Calculated properties

## Li4Mn3TaS8 [R-3m]
r²SCAN results
total magnetic moment per atom: 0.3 Bohr magnetons per atom

## Fr2AmTe3O12 [R-3m]
r²SCAN results
total magnetic moment per atom: 0.0 Bohr magnetons per atom

## copper metasilicate [Pmma], under uniaxial strain of +1.5% in the [010] direction
PBEsol+SOC results
remark: not the ground state
total magnetic moment per atom: 0.2 Bohr magnetons per atom

## Ba2MoO4 [Immm]
r²SCAN+U results
remark: the magnetic order is undecided
total magnetic moment per atom: 0.0 Bohr magnetons per atom

## FeVMoO7 [P-1]
r²SCAN+U results
total magnetic moment per atom: 0.0 Bohr magnetons per atom

## CaBi2NpO8 [Cmmm]
r²SCAN results
total magnetic moment per atom: 0.1 Bohr magnetons per atom

## VNi14Sn [P4/mmm]
r²SCAN results
total magnetic moment per atom: 0.4 Bohr magnetons per atom

## Ni2NbSi [I4/mmm]
r²SCAN results
remark: the magnetic order is undecided
total magnetic moment per atom: 0.2 Bohr magnetons per atom